Computed values

MnNiGe (P63/mmc)
functional: HISS
remark: other calculations of this phase find no net moment
magnetic moment per formula unit: 4.09 μB

Heusler MnRu2Sb
functional: GGA-PBEsol
remark: other calculations of this phase find no net moment
magnetic moment per formula unit: 4.02 μB